DFT results

| Formula | Symmetry | Case | Functional | Remark | Result |
|---|---|---|---|---|---|
| Ba$_{7}$Sr$_{6}$Hg(O$_{2}$)$_{14}$ | P$\bar{1}$, triclinic | (0 3 2) slab | DFT (r2SCAN) | - | surface ionization potential (IP) 4.52 eV |
| Li8SiO6 | P63cm | (10-10) surface, ending in Li over LiO, from the bulk band edges | hybrid DFT (HSE06) | - | surface ionization potential (IP) 5.66 eV |
| TiWO$_{4}$ | P2/m, monoclinic | (0 0 1) slab, O-terminated, with Ti, O, O and W beneath, from the bulk band edges | r²SCAN+U | - | surface ionization potential (IP) 6.03 eV |
| Ag2PbO2 | C2/c | (31-2) surface, ending in half a plane of Ag over O, from the bulk band edges | hybrid DFT (HSE06) | - | surface ionization potential (IP) 5.60 eV |
| MgCd$_{2}$ZnSe$_{4}$ | I$\bar{4}$, tetragonal | (1 0 2) slab, Se-terminated, with MgCd$_{2}$ZnSe$_{3}$ beneath, from the bulk band edges | r²SCAN+rVV10 | - | surface ionization potential (IP) 6.15 eV |
| Rb$_{2}$Cu(H$_{2}$P$_{2}$O$_{7}$)$_{2}$·2H$_{2}$O | P$\bar{1}$, triclinic | (0 1 0) slab, terminated by a half layer of O, with H beneath, from the bulk band edges | hybrid DFT (HSE06) | - | surface ionization potential (IP) 8.45 eV |
| Zn$_{4}$TeSe$_{2}$S | R3m, rhombohedral | (11$\bar{2}$0) slab | DFT (r2SCAN) | - | surface ionization potential (IP) 5.56 eV |
| ULa$_{2}$O$_{6}$ | P$\bar{3}$m1, trigonal | (11$\bar{2}$0) slab, 5.9 Å thick layer | hybrid DFT (HSE06) | - | surface ionization potential (IP) 6.29 eV |
| PdAuF$_{5}$ | P$\bar{1}$, triclinic | (0 1 0) slab, terminated by a half layer of Au, with F beneath, from the bulk band edges | DFT (r2SCAN) | - | surface ionization potential (IP) 6.86 eV |
| ZrSnSSe$_{3}$ | - | free-standing 2D crystal, uniaxial strain of +2% in the sheet plane, transverse to the shortest primitive vector, no Poisson relaxation | DFT (r2SCAN) | doubtful | ionization potential (IP) 6.26 eV |
| BaSr$_{3}$S$_{4}$ | P4/mmm, tetragonal | (1 1 1) slab, SrS-terminated, with SrS and SrS beneath, from the bulk band edges | r²SCAN+rVV10 | - | surface ionization potential (IP) 4.81 eV |
| Y2MnS4 | Cmc21 | (100) surface, ending in Y2MnS4 over Y2MnS4, from the bulk band edges | DFT (r2SCAN) | - | surface ionization potential (IP) 5.51 eV |
| AlNb$_{4}$Te$_{4}$Se$_{4}$ | F$\bar{4}$3m, cubic | (1 1 1) slab, Nb-terminated, with 3 Se beneath, from the bulk band edges | r²SCAN+rVV10 | - | surface ionization potential (IP) 4.09 eV |
| glaserite-type Cs$_{3}$NaMo$_{2}$O$_{8}$ | - | (01$\bar{1}$1) slab, terminated by a half layer of Cs, with O beneath, from the bulk band edges | DFT (r2SCAN) | - | surface ionization potential (IP) 5.37 eV |
| NdSmTe3 | Pnma | (013) surface | r²SCAN+rVV10 | 4f levels left out | surface ionization potential (IP) 4.76 eV |
| VO | Pmmn, orthorhombic | (0 1 0) slab | r²SCAN+U | - | surface ionization potential (IP) 2.13 eV |
| BaNiAuP | P4/nmm | (101) surface, 3.7 Å film | DFT (r2SCAN) | - | surface ionization potential (IP) 4.36 eV |
| CuFe2S3 | Pnma | (010) surface, 4.8 Å film | hybrid DFT (HSE06) | - | surface ionization potential (IP) 5.52 eV |
| CsCN$_{7}$ | P2$_{1}$2$_{1}$2$_{1}$, orthorhombic | (1 1 1) slab, terminated by N (out of CsN$_{2}$), with N (out of CN$_{2}$), N, a half layer of N, N, a half layer of N and N beneath, from the bulk band edges | DFT (r2SCAN) | - | surface ionization potential (IP) 6.28 eV |
| LuMoO$_{4}$ | C2/c, monoclinic | (1 1 0) slab, LuO-terminated, with O beneath, from the bulk band edges | r²SCAN+U | - | surface ionization potential (IP) 3.93 eV |
| CaGeO$_{3}$ wollastonite | - | (0 0 1) slab, O-terminated, with Ca and GeO beneath, from the bulk band edges | hybrid DFT (HSE06) | - | surface ionization potential (IP) 7.38 eV |
| Bi$_{3}$(TeO$_{6}$)(BO$_{3}$) | P6$_{3}$, hexagonal | (10$\bar{1}$0) slab, terminated by a half layer of O, with a half layer of O and O beneath, from the bulk band edges | DFT (r2SCAN) | - | surface ionization potential (IP) 6.10 eV |
| Ga$_{24}$SnGe$_{5}$O$_{48}$ | P2/m, monoclinic | (1 0 1) slab | DFT (r2SCAN) | - | surface ionization potential (IP) 8.15 eV |
| α-BaZr(PO$_{4}$)$_{2}$ | C2/m, monoclinic | (1 0 1) slab, O-terminated, with O and 2 O beneath, from the bulk band edges | DFT (r2SCAN) | - | surface ionization potential (IP) 7.76 eV |